Rb₃KMn₂Cl₈ in P-3m1 by r2SCAN+U+rVV10 -> distance to the next valence band of its spin 0.00 eV
Cu₃NbSe₂S₂ in Cmm2, W_Nb defect, in the growth regime where the defect forms most readily by r2SCAN with HSE06 band edges (remark: further charges may be stable) -> formation energy with Fermi level at valence band top (charge +1) -0.69 eV, formation energy with Fermi level at valence band top (charge -1) 3.13 eV
Fe₂O₃·2H₂O in C2 by r2SCAN+U+rVV10 -> largest atomic moment 3.68 μB, magnetisation 0.00 T, lead of parallel spins over the best other order -283 meV per magnetic atom
RhIr in R-3m by r²SCAN -> calculated band gap 0.0 eV
Zr₄AlN₃ in Pm-3m by MACE-MPA-0 (machine-learned potential) -> longitudinal speed of sound in a polycrystal 6.939 km/s, transverse speed of sound in a polycrystal 3.956 km/s, elastic Debye temperature 538.5 K
CdSnAsP in I2₁2₁2₁, Naᵢ defect by the study of a defect (r2SCAN+rVV10, against HSE06's band edges) -> defect's formation energy in mid-gap, under the growth that favours it 0.66 eV, interstitial's formation energy in mid-gap, from its element -0.39 eV
FrNa₂NbO₄ in I-42m by r2SCAN shifted to the HSE06 gap -> refractive index at long wavelengths 1.76, electronic permittivity 3.09, refractive index at 589 nm 1.79, birefringence at long wavelengths 0.013, birefringence at 589 nm 0.013, Abbe number 39
Na₅RhO₄ in C2/m by r²SCAN -> net magnetic moment 0.0 μB per atom
Ni₃Mn₂Nb(PO₄)₆ in P1 by HSE -> sizes of the largest moments within atomic spheres (Mn) 3.53 μB, sizes of the largest moments within atomic spheres (Ni) 1.72 μB, sizes of the largest moments within atomic spheres (O) 0.14 μB
BaZnOS in Pca21, (100) surface, 12.5 Å film by r²SCAN -> calculated smallest direct gap 2.415 eV
Cu3Ti2Ta2O12 in C2/m, (001) surface, ending in 2 O over Cu2Ti2O2, from the bulk band edges by r²SCAN -> surface electron affinity 5.3 eV
amorphous 90.1HfO₂-9.9Lu₂O₃ (mol%) by r2SCAN+rVV10 (remark: a learned potential made the glass) -> Cahill-Pohl minimum thermal conductivity at 300 K 0.90 W/(m K), Cahill-Pohl minimum thermal conductivity at high temperature 1.0 W/(m K), longitudinal speed of sound 4.74 km/s, transverse speed of sound 2.46 km/s
Ce2S3F in Ibam by r²SCAN -> nearest neighbours (Ce–F) 2.37 Å, nearest neighbours (Ce–S) 2.77 Å
rock-salt SrS in Fm-3m by GW (G0W0 from r2SCAN) -> calculated band gap 4.4 eV [measured: band gap 4.3 eV (face-centred cubic)]
Ti2Nb2C3 in C2/m by r²SCAN -> nearest neighbours (Ti–C) 2.12 Å, nearest neighbours (Nb–C) 2.14 Å
MgMnP2O7 in C2 by r2SCAN+U shifted to the HSE06 gap -> refractive index at 589 nm (at 21° from c) 1.66, refractive index at 589 nm (at 34° from a) 1.67, refractive index at 589 nm (along b) 1.68